rev-vdW-DF2 run on Y3Zr2N4 (P-3m1) finished: cell volume = 135.6 Å³, number of formula units Z = 1
r²SCAN+rVV10 run on Ac2SnTe (I41/amd) finished: unit-cell volume = 623.2 Å³, number of atoms in the cell = 16
MACE-MPA-0 (machine-learned potential) run on Be4S3O (Amm2) finished: unit cell volume = 207.0 Å³, number of formula units Z = 2
TM run on SrTl2P2 (P63/mmc) finished: cell volume V (10 atoms) = 272.9 Å³, volume per atom = 27.29 Å³
r²SCAN+D3(BJ) run on MgZnO2 (P-4m2) finished: volume of the conventional unit cell = 46.71 Å³, number of formula units Z = 1
r²SCAN+rVV10 run on KIn2 (Imma) finished: unit cell volume = 373.6 Å³, number of atoms in the cell = 12
r²SCAN+D3(BJ)-ATM run on MgRuIn (Amm2) finished: unit cell volume (12 atoms) = 202.0 Å³
r²SCAN+U run on BaSm2CoO5 (Imm2) finished: conventional cell volume (Z = 2) = 261.9 Å³
r²SCAN+U run on Zn3V2O8 (P4332) finished: unit-cell volume = 576.7 Å³, number of formula units Z = 4
DFT-PBEsol run on Co3Ag (Pm-3m) finished: unit cell volume = 48.22 Å³, number of atoms in the cell = 4, volume per atom = 12.06 Å³
DFT (LDA) run on AgAu2PSe4 (I-42m) finished: volume of the unit cell (16 atoms) = 387.0 Å³
r²SCAN+rVV10 run on SrMg2As2 (P-3m1) finished: volume of the unit cell (5 atoms) = 123.9 Å³
optB86b-vdW run on monoclinic LiBO2 finished: conventional cell volume (16 atoms) = 147.7 Å³
r²SCAN+rVV10 run on BN (Fmm2) finished: conventional cell volume (Z = 4) = 70.82 Å³, volume per atom = 8.852 Å³
DFT-PBE run on TaNb6C7 (R-3m) finished: cell volume (hexagonal axes, 42 atoms) = 473.3 Å³
DFT-HSE06 run on NaAuC2 (P4/mmm) finished: unit-cell volume (4 atoms) = 74.97 Å³
DFT-r2SCAN run on TiSe (P63/mmc) finished: unit-cell volume (Z = 2) = 68.76 Å³, volume per atom = 17.19 Å³
DFT-r2SCAN run on BaMg2IrIn (P4/mmm) finished: unit cell volume = 135.9 Å³, number of atoms in the cell = 5, volume per atom = 27.18 Å³
DFT-r2SCAN run on zinc-blende PbS finished: unit cell volume = 287.7 Å³, number of formula units Z = 4
DFT-PBE run on Mg (R-3m) finished: cell volume V (hexagonal axes, 9 atoms) = 206.3 Å³, volume per atom = 22.92 Å³
DFT-r2SCAN run on LuGaAl2O6 (R3) finished: unit-cell volume (hexagonal axes) = 297.1 Å³, number of formula units Z = 3
DFT-PBEsol run on HoScMg (Pnma) finished: cell volume V = 303.5 Å³, number of formula units Z = 4
PET-OMat-S (machine-learned potential) run on Lu3NiGa2InGe2 (Amm2) finished: unit cell volume = 349.4 Å³, number of formula units Z = 2
DFT-r2SCAN run on MgAg4P2 (P42/mnm) finished: unit cell volume (14 atoms) = 259.8 Å³